trigonal HgAsO$_3$ [P$\bar{3}$1m] / r2SCAN / abs(C$_Q$) for O 7.72 MHz / position of the highest-frequency peak in the oxygen NQR spectrum 2.19 MHz
Au(001) on In2O3(110) (bixbyite structure) / r2SCAN+rVV10 (remark: this method failed a lab check: a work of adhesion's change between two substrates) / W$_{sep}$ 1.25 J/m^2 / adhesion work (no more than twice the surface energy of the metal) 1.25 J/m^2 / angle of contact 96 °
cubic Ta-Ni-Ir-Al compound TaNiIrAl [F$\bar{4}$3m] / r2SCAN / magnetic moment at the Ta site 0.15 μ_B / magnetic moment at the Ni site 0.52 μ_B / magnetic moment at the Ir site 0.13 μ_B
monoclinic MgSc$_5$S$_6$ (magnesium scandium sulfide) [C2/m] / r2SCAN / N_3d(E$_F$) of Sc in states/(eV·Sc atom) 0.77 / N_3p(E$_F$) of S in states/(eV·S atom) 0.048
I4/mmm indium(101)/P6$_3$/mcm Y$_5$Si$_3$(0001) / r2SCAN+rVV10 / W$_{sep}$ 2.33 J/m^2 / minimum atom–atom distance between film and substrate 2.79 angstrom / contact potential difference 1.56 eV
CoAl(110) on ZrC(001) (rock salt structure) / r2SCAN+rVV10 / W$_{sep}$ 2.61 J/m^2 / adhesion work (no more than twice the surface energy of the metal) 2.61 J/m^2 / angle of contact 91.3 ° / metal–substrate distance 2.11 angstrom
Ba2MnTaO6 [C2/c] / r2SCAN+U / m$_h$* along b 1.1 m_e / hole mass along an axis tilted 5° from [101] 1.1 m_e / hole mass along an axis tilted 5° from [10$\bar{1}$] 1.5 m_e
cubic Fr$_2$LiGdBr$_6$ (francium lithium gadolinium bromide) [Fm$\bar{3}$m] / r2SCAN+rVV10 / Weiss constant θ -0.60 K
Ta4WC5 [C2/m], (100) surface, 9.0 Å film / vdW-DF-cx / DOS within ~0.2 eV of E$_F$ 0.399 states/eV per atom
CsRb2VO4 [I-42m], at 2.5 GPa / r2SCAN / cell length a 6.623 angstrom / unit-cell edge length c 7.463 angstrom / mass density 4.249 g/cm³ / ⟨d$_{NN}$⟩ 2.127 angstrom / avg. NN distance at the Cs site (4 neighbors) 3.103 angstrom
rhombohedral MgHg$_2$Zn$_2$Se$_5$ (magnesium mercury zinc selenide) [R3m], constrained to the CdHg$_2$Zn$_2$Se$_5$ lattice / PET-OMat-S (machine-learned potential) / bulk modulus 42 GPa
tetragonal LiNd$_2$Si$_2$ (lithium neodymium silicide) [P4/mbm] / r2SCAN / N_5d(E$_F$) of Nd in states/(eV·Nd atom) 0.78 / N_3p(E$_F$) of Si in states/(eV·Si atom) 0.23
tetragonal Sr-Ca-Ag compound Sr$_3$Ca$_4$Ag [P4/mmm] / r2SCAN / mass density 2.58 g/cm³
monoclinic Pt-Ag compound Pt$_3$Ag$_2$ [Cm] / r2SCAN / average Bader volume of Pt 16.7 Å3 / average Bader volume of Ag 14.6 Å3
Cu2Ga2Te3S [C2], temperature: 300, mass of: Te, mass: 79.0 / Boltzmann equation in r2SCAN, with Te's mass set to 79 / coherence fraction κ$_C$/(κ$_P$ + κ$_C$) at 300 K from r2SCAN BTE calculations with one element's mass modified 1.51 % / relative weight of four-phonon processes in the scattering of heat-conducting phonons at 300 K after changing the mass of one atomic species (r2SCAN Boltzmann transport) 10.5 % / phonon mean free path at 50% cumulative lattice thermal conductivity at 300 K (BTE, r2SCAN, one element's mass changed) 162.3 nm / a-axis lattice thermal conductivity κ$_{lat}$ at 300 K with mass substitution on one element (r2SCAN, phonon BTE) 6.86 W m-1 K-1 / phonon thermal conductivity along the b axis at T = 300 K from r²SCAN Boltzmann transport calculations with the mass of one atomic species modified 6.05 W m-1 K-1 / c-axis lattice thermal conductivity at 300 K from the Boltzmann transport equation in r2SCAN with the atomic mass of one element altered 6.16 W m-1 K-1
triclinic C$_{18}$H$_{22}$CuN$_4$O$_8$S$_2$ [P$\bar{1}$] / r2SCAN+rVV10 / elastic stiffness C45 4.2 GPa / elastic stiffness C46 -2.0 GPa / elastic stiffness C56 -9.0 GPa
tetragonal ScNi$_2$Si$_3$ (scandium nickel silicide) [I4/mmm], uniaxially strained by +3% along [100] / HSE06 / DOS within ~0.4 eV of E$_F$ 0.358 states/eV per atom
tetragonal La-Sn-Bi compound La$_8$SnBi$_5$ [I$\bar{4}$] / r2SCAN+rVV10 / N_5d(E$_F$) of La in states/(eV·La atom) 0.92 / N_4f(E$_F$) of La in states/(eV·La atom) 0.084 / N_5s(E$_F$) of Sn in states/(eV·Sn atom) 0.007 / N_5p(E$_F$) of Sn in states/(eV·Sn atom) 0.16 / N_6s(E$_F$) of Bi in states/(eV·Bi atom) 0.007 / N_6p(E$_F$) of Bi in states/(eV·Bi atom) 0.10
rhombohedral Ba$_3$S$_2$ (barium sulfide) [R$\bar{3}$m] / r2SCAN+rVV10 / per-atom electron population of the occupied Ba(5p) states 6.0 / centroid of the occupied Ba 5p PDOS (E$_F$ = 0) -14.63 eV / per-atom electron population of the occupied S(3p) states 5.5 / centroid of the occupied S 3p PDOS (E$_F$ = 0) -3.81 eV
HfTiAsP [P-6m2] / r2SCAN / DOS at the Fermi level (SOC included) 0.31 per eV per atom
rhombohedral Ga-Bi compound Ga$_3$Bi$_2$ [R$\bar{3}$c] / r2SCAN+rVV10 / plasma frequency 4.91 eV / Fermi-surface rms average of v$_F$ 8.15 ×10⁵ m/s / ρ$_{0λ}$ product 18.0 ×10⁻¹⁶ Ω m² / minimum unscreened plasma frequency 4.51 eV / largest intraband plasma frequency 5.62 eV / electrical resistivity times electron mean free path (ρ·λ) for transport along the best axis 14.1 ×10⁻¹⁶ Ω m²
tetragonal GaB$_2$N$_2$P [I$\bar{4}$m2], at a pressure of 6 GPa / HSE06 / calculated band gap 1.86 eV
rhombohedral RbGaAl$_2$Br$_8$ (rubidium gallium aluminum bromide) [R$\bar{3}$] / r2SCAN+rVV10 shifted to the HSE06 gap / ordinary refractive index at 589 nm 1.89 / refractive index n in the crystallographic c direction at λ = 589 nm 1.88
SrCdHf2O6 [Pmc21] / r2SCAN / formation energy -3.19 eV atom⁻¹
C15H9N3O2 [P-1] / r2SCAN+rVV10 / electron density-of-states effective mass 5.2 m_e / 300 K effective density of conduction-band states N$_C$ 3e+20 cm^-3 / energy separation between the two lowest conduction bands 0.09 eV / hole effective mass m$_h$* 5.8 m_e / DOS effective mass m*$_{DOS}$ (holes) 7.6 m_e / 300 K effective density of valence-band states N$_V$ 5.2e+20 cm^-3
monoclinic CsAgNpBr$_5$ (cesium silver neptunium bromide) [C2/c] / r2SCAN+U / energy above the convex hull 39 meV/atom / mass density 4.56 g/cm³
LiAl2Ti2NbO10 [Amm2] / HSE06 / calculated direct band gap 4.62 eV / calculated E$_g$^SOC 4.45 eV
trigonal Mg$_5$TeSe$_4$ [P3m1], temperature: 300 K / r2SCAN+rVV10 / frequency below which phonons contribute 50% of κ$_L$ in 100 nm grains 68 cm-1 / frequency below which phonons contribute 90% of κ$_L$ in 100 nm grains 113 cm-1
tetragonal Hf-Zr-Zn compound HfZrZn$_2$ [P4/mmm] / r2SCAN / abs(C$_Q$) for Zr 0.842 MHz / position of the highest-frequency peak in the zirconium NQR spectrum 0.253 MHz / main component V$_{zz}$ of the EFG tensor at Zn -0.10 ×10²¹ V/m² / EFG asymmetry (Zn) 0.64 / abs(C$_Q$) for Zn 0.296 MHz / position of the highest-frequency peak in the zinc NQR spectrum 0.083 MHz
LaAu4InAl2 [R-3m] / r2SCAN / position of the reflectivity dip 660 nm / R$_{min}$ at the reflectivity dip 57 %
hexagonal Sc$_3$CuGa$_3$Ge$_2$ (scandium copper gallium germanide) [P$\bar{6}$2m] / MACE-MPA-0 (machine-learned potential) (remark: without LO-TO splitting) / highest optical phonon frequency at Γ 232 cm-1
rhombohedral ZnAl$_4$As$_4$Se [R3m], electrons as charge carriers / HSE06 + SOC / absolute Seebeck coefficient S(T = 900 K) at doping level N = 1e+18 cm⁻³ -612 μV K⁻¹ / absolute Seebeck coefficient S(T = 900 K) at doping level N = 1e+19 cm⁻³ -415 μV K⁻¹ / absolute Seebeck coefficient S(T = 900 K) at doping level N = 1e+20 cm⁻³ -223 μV K⁻¹ / absolute Seebeck coefficient S(T = 900 K) at doping level N = 1e+21 cm⁻³ -75 μV K⁻¹